First-principles data

| formula | space group | functional | unit cell volume [Å³] | number of formula units Z | volume per atom [Å³] |
|---|---|---|---|---|---|
| Ca2Rh3IrGa4 | No. 115 | r2SCAN meta-GGA | 180.9 | 1 | 18.09 |